Calculated properties

| Formula | Symmetry | Functional | Mean surface energy of the equilibrium shape, from slabs that a learned potential relaxed and DFT didn't [J/m²] | Share of the equilibrium shape on its main form of face, from slabs that a learned potential relaxed and DFT didn't [%] | Flatness of the equilibrium shape, from slabs that a learned potential relaxed and DFT didn't | Elongation of the equilibrium shape, from slabs that a learned potential relaxed and DFT didn't | Sphericity of the equilibrium shape, from slabs that a learned potential relaxed and DFT didn't |
|---|---|---|---|---|---|---|---|
| triclinic Cs2Mg2PtTiSb2O12 | P-1 | a learned potential, on slabs that it relaxed and DFT didn't | 0.79 | 22 | 1.04 | 1.97 | 0.87 |